Simulation summary

Compound & Space group & Functional & Remark & Result \\
\hline
ClGaH & I4/mmm & LDA & - & volume of the unit cell 239.9 Å³; number of formula units Z 4 \\
Mo4WRu3 & P4/mmm & mBEEF & - & unit-cell volume (Z = 1) 118.3 Å³ \\
In$_3$Zn & Pm$\bar{3}$m & LDA & - & cell volume V 87.68 Å³; number of formula units Z 1; volume per atom 21.92 Å³ \\
Co$_3$GeMo$_3$Si$_2$Sn & Pm & PBEsol & - & unit cell volume (10 atoms) 143.5 Å³ \\
Ag2CuNTe4 & I-4 & MACE-MPA-0 (machine-learned potential) & - & conventional cell volume 422.6 Å³; number of atoms in the cell 16 \\
GaMg$_2$N$_4$P & Pmn2$_1$ & HSE06 & - & cell volume 175.2 Å³; number of formula units Z 2; volume per atom 10.95 Å³ \\
half-Heusler lithium zinc arsenide & F$\bar{4}$3m & PET-OMat-S+D3(BJ) (machine-learned potential) & - & unit cell volume (12 atoms) 200.9 Å³; volume per atom 16.74 Å³ \\
CFe$_2$Nb$_4$ & Fd$\bar{3}$m & r2SCAN & - & unit-cell volume 1627 Å³; number of formula units Z 16; volume per atom 14.53 Å³ \\
CrNSc$_3$ & Pm$\bar{3}$m & r2SCAN & not the ground state & conventional cell volume 89.05 Å³; number of formula units Z 1 \\
HfPdCuIn & F-43m & PET-OMAD-S (machine-learned potential) & - & unit cell volume (Z = 4) 264.9 Å³ \\
NiRuSi$_3$Ta & Cm & r2SCAN & - & unit cell volume (Z = 2) 180.8 Å³ \\
potassium silicide & I4$_1$/acd & r2SCAN+rVV10 & - & unit cell volume (Z = 32) 1880 Å³ \\